Computed values

crystal & symmetry & method & remark & net magnetic moment [μB/formula unit] \\
\hline
NiAc2O4 & I4/mmm & r2SCAN+U & - & 0.00 \\
ZnCN₂ & Cmc2₁ & r2SCAN meta-GGA & - & 0.00 \\
NbGdO₄ & C2/c & PBEsol+U+SOC & other calculations of this phase find no net moment & 6.96 \\
Ta₇LuO₁₉ & P6̄c2 & HSE06 hybrid DFT & - & 0.00 \\
orthorhombic InLaO₃ & - & DFT (PBE) & - & 0.00 \\
MgAgLuCl₆ & P312 & r2SCAN+rVV10 & - & 0.00 \\
ZnIrBa₂O₆ & Fm3̄m & LDA (VWN) & not the ground state & 2.35 \\
Co₂Mo & Fd3̄m & HSE06 hybrid DFT & another spin order may be lower & 4.46 \\
Rh3Bi4 & C2/m & r2SCAN meta-GGA & - & 0.00 \\
Eu₂TeSe & R3̄m & r2SCAN+rVV10 & another spin order may be lower & 14.00 \\
Ce₂Na₂Cl₇ & Imm2 & r2SCAN+U & - & 3.00 \\
VCoO₄ & P1̄ & r2SCAN+U & - & 0.00 \\
Mn₂PdFeN & P4/mmm & DFT-LDA & another spin order may be lower & 5.86 \\
Sr2Pd7 & R-3m & r2SCAN meta-GGA & the magnetic order is undecided & 0.44 \\
BaGaP2N5 & P212121 & r2SCAN+rVV10 & - & 0.00 \\
SnVW₂S₈ & Imm2 & rVV10 & another spin order may be lower & 1.13 \\
YMoO4 & C2/c & DFT-LDA & other calculations of this phase find no net moment & 0.93 \\
Fe₄CoGeO₈ & Imm2 & r2SCAN+U & - & 15.00 \\
GeBrCl₂ & P4/mmm & r2SCAN+rVV10 & - & 0.00 \\
Bi₂La₄Sb & I4̄2d & r2SCAN+rVV10 & - & 2.14 \\
L12 Pt₃Mn & - & LDA (VWN) & - & 4.17 \\
Sn₃Cu₇Co₂ & P3m1 & DFT (PBEsol) & another spin order may be lower & 1.19 \\
Al₂SrGe₂ & P3̄m1 & r2SCAN+rVV10 & - & 0.00 \\
Ni₅Ti₄Li₄Ge₅ & I4̄ & r2SCAN meta-GGA & - & 0.00 \\
GaMo₄Te₄Se₄ & F4̄3m & DFT-LDA & doubtful: the smearing may have much effect on the result & 0.00 \\
LiThSb2 & Pbcm & optB86b-vdW & - & 0.00 \\
PbCuDy & F4̄3m & DFT (PBEsol) & another spin order may be lower & 4.83 \\
LuRu2Sb & Fm-3m & r2SCAN meta-GGA & - & 0.00 \\
CaAl2O4 & P21 & HSEsol & - & 0.00 \\
NbTiCrN₃ & P3m1 & DFT (PBEsol) & another spin order may be lower & 2.24 \\
AgHg2GaSe4 & I-42m & r2SCAN meta-GGA & - & 0.00 \\
BiInS3 & R3m & optB86b-vdW & - & 0.00 \\